Calculated properties

We ran r2SCAN+rVV10 on CrLi₄O₅ (P-1, #2) and found that its bulk elastic modulus is 80 GPa.
When AcPm₂Rb₃Se₆ (C2/m, #12) is calculated with r2SCAN+rVV10, the electron band mass is 0.55 m₀.
We ran DFT-r2SCAN on AlCr₂Mo (Fm-3m, #225) (remark: doubtful) and found that its lowest optical phonon frequency at Γ (imaginary shown as negative) is 223.2 cm^-1.
When Ni8Ga (I4/mmm) is calculated with r2SCAN+rVV10, the electronic DOS in a window of about ±0.2 eV centered on the Fermi energy is 0.996 states/eV per atom, the spin polarisation in the vicinity of the Fermi level is -62.54 % and the largest local spin magnetic moment μ_spin is 0.605 μB.
We ran HSE12s on Al₂As₂BP (P3m1, #156) (+1% biaxial strain in the (0001) plane, other dimensions held) and found that its calculated band-gap energy is 1.0 eV.
When Ag(001) on an ε-TaN-structured TaN(11−20) substrate is calculated with r2SCAN+rVV10, the work of separation is 1.32 J/m^2, the work of adhesion (capped at twice the metal surface energy) is 1.32 J/m^2, the equilibrium contact angle is 89.0 degrees and the interface spacing is 2.20 angstrom.
When Bi₂O₆PdSr (R3, #146) is calculated with DFT-PBEsol (remark: doubtful: the cell is unstable against strain in DFT), the C44 is 39.29 GPa, the ν (Hill average) is 0.438, the longitudinal wave velocity of the polycrystalline aggregate is 3.932 km/s, the transverse elastic wave velocity in the polycrystal is 1.306 km/s and the Debye temperature from elastic wave velocities is 180.2 K.
We ran DFT-r2SCAN on Co₅Fe₁₁ (P4/mmm, #123) and found that its NN Fe–Co separation is 2.45 angstrom and its nearest-neighbour Fe–Fe distance is 2.45 angstrom.